silver zirconium bromide Ag₃ZrBr₈ (space group R-3m) | r²SCAN+rVV10 | average Bader volume of Ag 19.3 Å³ | average Bader volume of Zr 12.8 Å³ | average Bader volume of Br 33.5 Å³
Ta5Co4P4 (space group I4/m) | r2SCAN meta-GGA | first-neighbor distance r(Co–P) 2.17 Å | first-neighbor distance r(Ta–P) 2.58 Å
samarium scandium silicide SmScSi (space group I4/mmm) | r2SCAN meta-GGA (remark: 4f levels left out) | calculated bandgap 0.00 eV
ZrP2 (space group Pnma) | r2SCAN meta-GGA | a-axis plasma energy 2.6 eV | plasma energy ħω_p in the b direction 2.5 eV | c-axis plasma frequency 1.6 eV
Pd₂GeO₆ (space group C2/m) | r²SCAN+rVV10 | Pd a-axis RMS displacement at 298 K 0.073 Å | b-axis RMS displacement of Pd at 298 K 0.049 Å | rms vibrational amplitude of palladium in the c direction at 298 K 0.078 Å | Ge a-axis RMS displacement at 298 K 0.078 Å | b-axis RMS displacement of Ge at 298 K 0.054 Å | rms vibrational amplitude of germanium in the c direction at 298 K 0.088 Å
BaZn2Si2O7 (space group Cmcm), Si on Zn's site, in the growth that favours it most | r²SCAN with HSE06 band edges (remark: further charges may be stable) | formation energy at the VBM for charge state +2 -5.21 eV | formation energy at the VBM for charge state 0 3.45 eV
t-ZrO₂, C at an interstitial site | DD-RSH-CAM (remark: further charges may be stable) | ε(4+/2+) − Ev 4.36 eV | Ec − ε(4+/2+) 2.30 eV | ε(2+/0) − Ev 4.65 eV | Ec − ε(2+/0) 2.01 eV
intermetallic CaLa₂Cu (space group Cmcm) | r2SCAN meta-GGA | La NQCC (absolute value) 24.8 MHz | highest ν_NQR(La) 5.06 MHz | principal component of the electric field gradient at the copper site -2.88 ×10²¹ V/m² | electric field gradient asymmetry η at the copper nucleus 0.49 | Cu NQCC (absolute value) 15.3 MHz | highest ν_NQR(Cu) 7.97 MHz
samarium erbium sulfide SmEr₃S₆ (space group P2₁/m), (001) facet, terminated by S over Er | r2SCAN meta-GGA (remark: 4f levels left out) | direction-averaged surface stress (tensile positive) 0.8 N/m
Rb2PO3F (space group Pnma) | r2SCAN meta-GGA | phonon cutoff frequency 1218 cm^-1 | highest zone-center longitudinal optical phonon frequency 1218 cm^-1 | phonon band center 352 cm^-1 | θD (from mean phonon frequency) 675 K | largest phonon DOS gap 282 cm^-1 | vibrational energy at 0 K 65.5 meV/atom
K₆B₂As₃P (space group P1) | HSE06 hybrid DFT (remark: doubtful: it includes the strain energy of another functional's geometry) | ΔE_mix vs. C2/c K₃BP₂ and C2/c K₃BAs₂ 0.123 meV/atom
NaZr2(PO4)3 (space group R-3c), at 300 K | r2SCAN meta-GGA | phonon frequency at 50% of cumulative κ_lat (grain size 100 nm) 75 cm^-1 | phonon frequency at 90% of cumulative κ_lat (grain size 100 nm) 263 cm^-1
tin sulfide SnS (space group P-1) | r²SCAN+rVV10 | linear pressure coefficient of Eg -316 meV/GPa | calculated hydrostatic deformation potential of the gap (dE_g/dlnV) 6.26 eV | calculated hydrostatic deformation potential of the lowest direct gap (dE/d ln V) 5.90 eV | bulk modulus under hydrostatic loading 19.8 GPa [experiment: SnS (alpha): bulk modulus = 36.6 GPa]
crystalline TaWN₂/HfO₂ stack, interfacial oxygen 2 nm⁻² | r²SCAN with HSE06 band edges (remark: a learned potential made the glass; doubtful) | ΦBp 2.999 eV
red ZnP₂, As at the P position, site 8b at 0.18 0.7 0.44, in the growth that favours it most | r²SCAN with HSE06 band edges | formation energy ΔEf with the Fermi level at the center of the bandgap 0.11 eV
In₂LiAsS₂ (space group I-4m2) | B3LYP | calculated bandgap 1.87 eV
intermetallic Pd₃Ag₂Al (space group Cmmm) | r2SCAN meta-GGA | real part of the dielectric function at 633 nm -7.2 | imaginary part of the dielectric function at 633 nm 12
Ba₃In₂O₆(001)/CaSe(100) junction, coincidence cell 2 | r²SCAN+rVV10 | work of separation 0.541 J/m² | closest atomic contact across the interface 2.48 Å | interfacial dipole energy -1.49 eV
palladium gold germanide Pd₂AuGe₄ (space group R-3m) | r2SCAN meta-GGA | single-crystal elastic constant C11 129 GPa | single-crystal elastic constant C12 102 GPa | single-crystal elastic constant C13 89.9 GPa | single-crystal elastic constant C33 188 GPa | single-crystal elastic constant C44 18.1 GPa | single-crystal elastic constant C14 -4.1 GPa
lithium tantalum niobium oxide Li₄TaNb₃O₁₂ (space group R3), Mg at the Li position, site 3a at 0 0 0.5, in the growth that favours it most | r²SCAN with HSE06 band edges (remark: further charges may be stable) | formation energy at the VBM for charge state +1 -3.91 eV
SmOBr (space group P4/nmm), at 600 K | r²SCAN+rVV10 | κL along a 4.4 W/(m·K) | b-direction phonon thermal conductivity kph 4.4 W/(m·K) | κL along c 0.76 W/(m·K)
CrSBr (space group Pmmn) | r²SCAN+rVV10 | single-crystal elastic constant C11 123 GPa | single-crystal elastic constant C12 20.2 GPa | single-crystal elastic constant C13 13.9 GPa | single-crystal elastic constant C22 151 GPa | single-crystal elastic constant C23 14.3 GPa | single-crystal elastic constant C33 23.9 GPa
In3GaP4 (space group P-43m) | HSE06+SOC | σ/τ at zero doping and T = 900 K 0.00037 ×10¹⁸ per Ω m s
intermetallic Ca₄AlSn₃(101) surface (space group I4/mcm), 10.6 Å film | DFT-LDA (remark: doubtful: it includes the strain energy of another functional's geometry) | E_surf 0.86 J/m²
R-Nb₂O₅, C at the O position, site 2a at 0 0 0 | DD-RSH-CAM | ε(4+/3+) − Ev 3.49 eV | Ec − ε(4+/3+) 1.54 eV | ε(-/2-) − Ev 4.34 eV | Ec − ε(-/2-) 0.69 eV
Heusler SnPd₂Yb, Sn-119 Moessbauer spectrometry | r2SCAN meta-GGA | Sn Mössbauer shift δ (w.r.t. CaSnO₃ or SnO₂) 1.61 mm/s | nuclear quadrupole splitting of Sn 0.00 mm/s
barium silver vanadium telluride BaAgVTe₃ (space group P2₁/m) | r²SCAN+rVV10 | first-neighbor distance r(V–Te) 2.76 Å | first-neighbor distance r(Ag–Te) 2.78 Å | first-neighbor distance r(Ba–Te) 3.44 Å
lanthanum tantalum silicide LaTaSi (space group P4/nmm) | r2SCAN meta-GGA (remark: metallic, and in good metals electrons carry most of the heat) | electronic thermal conductivity κe at 300 K estimated using the Wiedemann-Franz law 17 W/(m·K) | ratio of bulk to shear moduli (K/G) 1.81 | longitudinal speed of sound 3.94 km/s | transverse speed of sound 2.23 km/s | average elastic wave velocity vm 2.48 km/s | TD 258 K | minimum lattice thermal conductivity κ_min 0.57 W/(m·K)
NaHTe (space group P2₁/m) | BEEF-vdW | mh* (harmonic average over directions) 0.717 m_e | Hill-averaged shear modulus GH 7.05 GPa | isotropic Young's modulus in the Voigt–Reuss–Hill (VRH) scheme 18.31 GPa | Hill-averaged Poisson ratio 0.298 | speed of sound (longitudinal, polycrystalline) 2.698 km/s
BiGaTe (space group Cm) | r2SCAN meta-GGA | RI for light linearly polarised in the direction θ = 48° (from z), φ = 180° (from x) 2.962 | RI for light linearly polarised in the direction θ = 42° (from z), φ = 0° (from x) 2.972 | refractive index nb (E ∥ b) 3.430
calcium lanthanum sulfide CaLa₂S₄ (space group Pnma) | r²SCAN+SOC | spin splitting of the valence band 0.00 meV | valence-band linear Rashba/Dresselhaus spin-splitting coefficient 0.00 eV Å | magnitude of the conduction-band spin splitting 0.00 meV | conduction band spin splitting parameter αc 0.00 eV Å
PbSi₅Ge₆ (space group P3m1) | r2SCAN meta-GGA | density of states within about 0.4 eV of the Fermi energy 0.151 states/eV per atom